{"formula": "Zr2Ru4Ga3", "sg": "C2/m", "xc": "DFT (r2SCAN)", "bare plasma frequency ωpl [eV]": 2.38, "root-mean-square Fermi velocity [×10⁵ m/s]": 2.99, "product of electrical resistivity ρ and carrier mean free path λ [×10⁻¹⁶ Ω m²]": 29.7, "plasma frequency along the direction where it is lowest [eV]": 1.62, "plasma frequency along the direction where it is highest [eV]": 2.94, "product of bulk resistivity and mean free path (ρ0λ) along the optimal axis [×10⁻¹⁶ Ω m²]": 23.1}
{"formula": "YNi2Pt3", "sg": "P6/mmm", "xc": "DFT (r2SCAN)", "bare plasma frequency ωpl [eV]": 4.63, "root-mean-square Fermi velocity [×10⁵ m/s]": 3.98, "product of electrical resistivity ρ and carrier mean free path λ [×10⁻¹⁶ Ω m²]": 9.76, "plasma frequency along the direction where it is lowest [eV]": 4.32, "plasma frequency along the direction where it is highest [eV]": 5.18, "product of bulk resistivity and mean free path (ρ0λ) along the optimal axis [×10⁻¹⁶ Ω m²]": 7.34}
{"formula": "ZrPtAuIn", "sg": "F-43m", "xc": "DFT (r2SCAN)", "bare plasma frequency ωpl [eV]": 5.30, "root-mean-square Fermi velocity [×10⁵ m/s]": 6.84, "product of electrical resistivity ρ and carrier mean free path λ [×10⁻¹⁶ Ω m²]": 12.5}
{"formula": "HfMn4B2", "sg": "Cmmm", "xc": "DFT (r2SCAN)", "bare plasma frequency ωpl [eV]": 3.27, "root-mean-square Fermi velocity [×10⁵ m/s]": 3.45, "product of electrical resistivity ρ and carrier mean free path λ [×10⁻¹⁶ Ω m²]": 17.5, "plasma frequency along the direction where it is lowest [eV]": 1.59, "plasma frequency along the direction where it is highest [eV]": 4.20, "product of bulk resistivity and mean free path (ρ0λ) along the optimal axis [×10⁻¹⁶ Ω m²]": 10.3}
{"formula": "Sc3CoNi8", "sg": "R3m", "xc": "DFT (r2SCAN)", "bare plasma frequency ωpl [eV]": 2.80, "root-mean-square Fermi velocity [×10⁵ m/s]": 2.38, "product of electrical resistivity ρ and carrier mean free path λ [×10⁻¹⁶ Ω m²]": 17.2, "plasma frequency along the direction where it is lowest [eV]": 2.76, "plasma frequency along the direction where it is highest [eV]": 2.88, "product of bulk resistivity and mean free path (ρ0λ) along the optimal axis [×10⁻¹⁶ Ω m²]": 16.3}
{"formula": "CoZnSn", "sg": "Cmcm", "xc": "DFT (r2SCAN)", "bare plasma frequency ωpl [eV]": 1.80, "root-mean-square Fermi velocity [×10⁵ m/s]": 3.00, "product of electrical resistivity ρ and carrier mean free path λ [×10⁻¹⁶ Ω m²]": 48.1, "plasma frequency along the direction where it is lowest [eV]": 1.66, "plasma frequency along the direction where it is highest [eV]": 1.96, "product of bulk resistivity and mean free path (ρ0λ) along the optimal axis [×10⁻¹⁶ Ω m²]": 43.7}
{"formula": "Ca2LaAg3", "sg": "P4/mmm", "xc": "DFT (r2SCAN)", "bare plasma frequency ωpl [eV]": 4.55, "root-mean-square Fermi velocity [×10⁵ m/s]": 4.99, "product of electrical resistivity ρ and carrier mean free path λ [×10⁻¹⁶ Ω m²]": 13.2, "plasma frequency along the direction where it is lowest [eV]": 3.90, "plasma frequency along the direction where it is highest [eV]": 4.84, "product of bulk resistivity and mean free path (ρ0λ) along the optimal axis [×10⁻¹⁶ Ω m²]": 12.0}
{"formula": "Co2TiIn", "sg": "P4/mmm", "xc": "DFT (r2SCAN)", "bare plasma frequency ωpl [eV]": 3.50, "root-mean-square Fermi velocity [×10⁵ m/s]": 3.68, "product of electrical resistivity ρ and carrier mean free path λ [×10⁻¹⁶ Ω m²]": 16.5, "plasma frequency along the direction where it is lowest [eV]": 2.24, "plasma frequency along the direction where it is highest [eV]": 3.98, "product of bulk resistivity and mean free path (ρ0λ) along the optimal axis [×10⁻¹⁶ Ω m²]": 13.0}
{"formula": "La7Ru4C9", "sg": "C2/m", "xc": "DFT (r2SCAN)", "bare plasma frequency ωpl [eV]": 1.31, "root-mean-square Fermi velocity [×10⁵ m/s]": 1.71, "product of electrical resistivity ρ and carrier mean free path λ [×10⁻¹⁶ Ω m²]": 53.0, "plasma frequency along the direction where it is lowest [eV]": 1.19, "plasma frequency along the direction where it is highest [eV]": 1.39, "product of bulk resistivity and mean free path (ρ0λ) along the optimal axis [×10⁻¹⁶ Ω m²]": 47.8}
{"formula": "Ti2VC2", "sg": "C2/m", "xc": "DFT (r2SCAN)", "bare plasma frequency ωpl [eV]": 2.60, "root-mean-square Fermi velocity [×10⁵ m/s]": 2.84, "product of electrical resistivity ρ and carrier mean free path λ [×10⁻¹⁶ Ω m²]": 22.0, "plasma frequency along the direction where it is lowest [eV]": 2.07, "plasma frequency along the direction where it is highest [eV]": 3.13, "product of bulk resistivity and mean free path (ρ0λ) along the optimal axis [×10⁻¹⁶ Ω m²]": 17.8}
{"formula": "SrPd9Ge2", "sg": "I4_1/amd", "xc": "DFT (r2SCAN)", "bare plasma frequency ωpl [eV]": 3.10, "root-mean-square Fermi velocity [×10⁵ m/s]": 4.00, "product of electrical resistivity ρ and carrier mean free path λ [×10⁻¹⁶ Ω m²]": 21.9, "plasma frequency along the direction where it is lowest [eV]": 3.02, "plasma frequency along the direction where it is highest [eV]": 3.26, "product of bulk resistivity and mean free path (ρ0λ) along the optimal axis [×10⁻¹⁶ Ω m²]": 20.3}
{"formula": "MnPt15In4", "sg": "P4/mmm", "xc": "DFT (r2SCAN)", "bare plasma frequency ωpl [eV]": 3.82, "root-mean-square Fermi velocity [×10⁵ m/s]": 3.20, "product of electrical resistivity ρ and carrier mean free path λ [×10⁻¹⁶ Ω m²]": 12.0, "plasma frequency along the direction where it is lowest [eV]": 2.99, "plasma frequency along the direction where it is highest [eV]": 4.17, "product of bulk resistivity and mean free path (ρ0λ) along the optimal axis [×10⁻¹⁶ Ω m²]": 10.2}
{"formula": "BaPd6Au6", "sg": "Immm", "xc": "DFT (r2SCAN)", "bare plasma frequency ωpl [eV]": 4.13, "root-mean-square Fermi velocity [×10⁵ m/s]": 5.10, "product of electrical resistivity ρ and carrier mean free path λ [×10⁻¹⁶ Ω m²]": 15.9, "plasma frequency along the direction where it is lowest [eV]": 3.89, "plasma frequency along the direction where it is highest [eV]": 4.41, "product of bulk resistivity and mean free path (ρ0λ) along the optimal axis [×10⁻¹⁶ Ω m²]": 13.5}
{"formula": "Cu9Se8", "sg": "P1", "xc": "DFT (r2SCAN)", "bare plasma frequency ωpl [eV]": 4.26, "root-mean-square Fermi velocity [×10⁵ m/s]": 4.24, "product of electrical resistivity ρ and carrier mean free path λ [×10⁻¹⁶ Ω m²]": 12.2, "plasma frequency along the direction where it is lowest [eV]": 3.36, "plasma frequency along the direction where it is highest [eV]": 4.64, "product of bulk resistivity and mean free path (ρ0λ) along the optimal axis [×10⁻¹⁶ Ω m²]": 10.2}
{"formula": "LaScSi", "sg": "P4/nmm", "xc": "DFT (r2SCAN)", "bare plasma frequency ωpl [eV]": 2.33, "root-mean-square Fermi velocity [×10⁵ m/s]": 2.98, "product of electrical resistivity ρ and carrier mean free path λ [×10⁻¹⁶ Ω m²]": 30.1, "plasma frequency along the direction where it is lowest [eV]": 2.30, "plasma frequency along the direction where it is highest [eV]": 2.39, "product of bulk resistivity and mean free path (ρ0λ) along the optimal axis [×10⁻¹⁶ Ω m²]": 27.7}
{"formula": "SrCa2Ag", "sg": "Pnma", "xc": "DFT (r2SCAN)", "bare plasma frequency ωpl [eV]": 2.25, "root-mean-square Fermi velocity [×10⁵ m/s]": 3.05, "product of electrical resistivity ρ and carrier mean free path λ [×10⁻¹⁶ Ω m²]": 32.8, "plasma frequency along the direction where it is lowest [eV]": 2.12, "plasma frequency along the direction where it is highest [eV]": 2.37, "product of bulk resistivity and mean free path (ρ0λ) along the optimal axis [×10⁻¹⁶ Ω m²]": 31.7}
{"formula": "PdPt2Ge4", "sg": "C2/m", "xc": "DFT (r2SCAN)", "bare plasma frequency ωpl [eV]": 4.75, "root-mean-square Fermi velocity [×10⁵ m/s]": 6.97, "product of electrical resistivity ρ and carrier mean free path λ [×10⁻¹⁶ Ω m²]": 16.7, "plasma frequency along the direction where it is lowest [eV]": 3.52, "plasma frequency along the direction where it is highest [eV]": 5.58, "product of bulk resistivity and mean free path (ρ0λ) along the optimal axis [×10⁻¹⁶ Ω m²]": 12.6}
{"formula": "La2Cu3Zn4Al", "sg": "P-4m2", "xc": "DFT (r2SCAN)", "bare plasma frequency ωpl [eV]": 4.46, "root-mean-square Fermi velocity [×10⁵ m/s]": 4.50, "product of electrical resistivity ρ and carrier mean free path λ [×10⁻¹⁶ Ω m²]": 11.9, "plasma frequency along the direction where it is lowest [eV]": 3.39, "plasma frequency along the direction where it is highest [eV]": 4.91, "product of bulk resistivity and mean free path (ρ0λ) along the optimal axis [×10⁻¹⁶ Ω m²]": 9.78}
{"formula": "YNi2Sn2", "sg": "I4/mmm", "xc": "DFT (r2SCAN)", "bare plasma frequency ωpl [eV]": 4.85, "root-mean-square Fermi velocity [×10⁵ m/s]": 5.29, "product of electrical resistivity ρ and carrier mean free path λ [×10⁻¹⁶ Ω m²]": 12.2, "plasma frequency along the direction where it is lowest [eV]": 4.56, "plasma frequency along the direction where it is highest [eV]": 5.39, "product of bulk resistivity and mean free path (ρ0λ) along the optimal axis [×10⁻¹⁶ Ω m²]": 10.6}
{"formula": "Sc5CO5", "sg": "C2/m", "xc": "DFT (r2SCAN)", "bare plasma frequency ωpl [eV]": 3.27, "root-mean-square Fermi velocity [×10⁵ m/s]": 5.21, "product of electrical resistivity ρ and carrier mean free path λ [×10⁻¹⁶ Ω m²]": 24.4, "plasma frequency along the direction where it is lowest [eV]": 2.77, "plasma frequency along the direction where it is highest [eV]": 3.83, "product of bulk resistivity and mean free path (ρ0λ) along the optimal axis [×10⁻¹⁶ Ω m²]": 18.3}
{"formula": "Ag6Zn2Al3", "sg": "R-3m", "xc": "DFT (r2SCAN)", "bare plasma frequency ωpl [eV]": 6.38, "root-mean-square Fermi velocity [×10⁵ m/s]": 9.17, "product of electrical resistivity ρ and carrier mean free path λ [×10⁻¹⁶ Ω m²]": 12.0, "plasma frequency along the direction where it is lowest [eV]": 6.11, "plasma frequency along the direction where it is highest [eV]": 6.51, "product of bulk resistivity and mean free path (ρ0λ) along the optimal axis [×10⁻¹⁶ Ω m²]": 11.0}
{"formula": "TaNiCu2", "sg": "Pmmn", "xc": "DFT (r2SCAN)", "bare plasma frequency ωpl [eV]": 4.02, "root-mean-square Fermi velocity [×10⁵ m/s]": 3.98, "product of electrical resistivity ρ and carrier mean free path λ [×10⁻¹⁶ Ω m²]": 12.9, "plasma frequency along the direction where it is lowest [eV]": 2.53, "plasma frequency along the direction where it is highest [eV]": 5.32, "product of bulk resistivity and mean free path (ρ0λ) along the optimal axis [×10⁻¹⁶ Ω m²]": 7.83}
{"formula": "Sc2Pt3Al9", "sg": "C2/c", "xc": "DFT (r2SCAN)", "bare plasma frequency ωpl [eV]": 1.52, "root-mean-square Fermi velocity [×10⁵ m/s]": 2.38, "product of electrical resistivity ρ and carrier mean free path λ [×10⁻¹⁶ Ω m²]": 56.4, "plasma frequency along the direction where it is lowest [eV]": 1.37, "plasma frequency along the direction where it is highest [eV]": 1.70, "product of bulk resistivity and mean free path (ρ0λ) along the optimal axis [×10⁻¹⁶ Ω m²]": 43.3}
{"formula": "MnRuIrSi", "sg": "F-43m", "xc": "DFT (r2SCAN)", "bare plasma frequency ωpl [eV]": 3.13, "root-mean-square Fermi velocity [×10⁵ m/s]": 3.65, "product of electrical resistivity ρ and carrier mean free path λ [×10⁻¹⁶ Ω m²]": 19.8}
{"formula": "LaSc4Te6", "sg": "Cmcm", "xc": "r2SCAN+rVV10", "bare plasma frequency ωpl [eV]": 2.45, "root-mean-square Fermi velocity [×10⁵ m/s]": 3.60, "product of electrical resistivity ρ and carrier mean free path λ [×10⁻¹⁶ Ω m²]": 31.2, "plasma frequency along the direction where it is lowest [eV]": 0.87, "plasma frequency along the direction where it is highest [eV]": 2.95, "product of bulk resistivity and mean free path (ρ0λ) along the optimal axis [×10⁻¹⁶ Ω m²]": 21.9}
{"formula": "V6FeRu", "sg": "Cmmm", "xc": "DFT (r2SCAN)", "bare plasma frequency ωpl [eV]": 4.81, "root-mean-square Fermi velocity [×10⁵ m/s]": 4.50, "product of electrical resistivity ρ and carrier mean free path λ [×10⁻¹⁶ Ω m²]": 10.6, "plasma frequency along the direction where it is lowest [eV]": 4.69, "plasma frequency along the direction where it is highest [eV]": 5.00, "product of bulk resistivity and mean free path (ρ0λ) along the optimal axis [×10⁻¹⁶ Ω m²]": 9.81}
{"formula": "Hf3Si", "sg": "Pm-3n", "xc": "DFT (r2SCAN)", "bare plasma frequency ωpl [eV]": 4.32, "root-mean-square Fermi velocity [×10⁵ m/s]": 3.60, "product of electrical resistivity ρ and carrier mean free path λ [×10⁻¹⁶ Ω m²]": 9.96}
{"formula": "Nb2PtAu", "sg": "Cmmm", "xc": "DFT (r2SCAN)", "bare plasma frequency ωpl [eV]": 5.92, "root-mean-square Fermi velocity [×10⁵ m/s]": 6.35, "product of electrical resistivity ρ and carrier mean free path λ [×10⁻¹⁶ Ω m²]": 9.49, "plasma frequency along the direction where it is lowest [eV]": 5.47, "plasma frequency along the direction where it is highest [eV]": 6.15, "product of bulk resistivity and mean free path (ρ0λ) along the optimal axis [×10⁻¹⁶ Ω m²]": 8.32}
{"formula": "Sc5Co4Ir", "sg": "P4/mmm", "xc": "DFT (r2SCAN)", "bare plasma frequency ωpl [eV]": 2.77, "root-mean-square Fermi velocity [×10⁵ m/s]": 4.31, "product of electrical resistivity ρ and carrier mean free path λ [×10⁻¹⁶ Ω m²]": 28.7, "plasma frequency along the direction where it is lowest [eV]": 1.80, "plasma frequency along the direction where it is highest [eV]": 3.14, "product of bulk resistivity and mean free path (ρ0λ) along the optimal axis [×10⁻¹⁶ Ω m²]": 22.5}
{"formula": "Lu4CoB13", "sg": "P4/mnc", "xc": "DFT (r2SCAN)", "bare plasma frequency ωpl [eV]": 2.63, "root-mean-square Fermi velocity [×10⁵ m/s]": 3.31, "product of electrical resistivity ρ and carrier mean free path λ [×10⁻¹⁶ Ω m²]": 25.8, "plasma frequency along the direction where it is lowest [eV]": 2.41, "plasma frequency along the direction where it is highest [eV]": 3.01, "product of bulk resistivity and mean free path (ρ0λ) along the optimal axis [×10⁻¹⁶ Ω m²]": 21.1}
{"formula": "LaZn2AsN", "sg": "Cmcm", "xc": "DFT (r2SCAN)", "bare plasma frequency ωpl [eV]": 5.04, "root-mean-square Fermi velocity [×10⁵ m/s]": 10.8, "product of electrical resistivity ρ and carrier mean free path λ [×10⁻¹⁶ Ω m²]": 22.1, "plasma frequency along the direction where it is lowest [eV]": 1.49, "plasma frequency along the direction where it is highest [eV]": 7.19, "product of bulk resistivity and mean free path (ρ0λ) along the optimal axis [×10⁻¹⁶ Ω m²]": 11.0}
{"formula": "Zr3Pd2Zn9", "sg": "Immm", "xc": "DFT (r2SCAN)", "bare plasma frequency ωpl [eV]": 2.97, "root-mean-square Fermi velocity [×10⁵ m/s]": 4.02, "product of electrical resistivity ρ and carrier mean free path λ [×10⁻¹⁶ Ω m²]": 24.1, "plasma frequency along the direction where it is lowest [eV]": 2.50, "plasma frequency along the direction where it is highest [eV]": 3.55, "product of bulk resistivity and mean free path (ρ0λ) along the optimal axis [×10⁻¹⁶ Ω m²]": 18.1}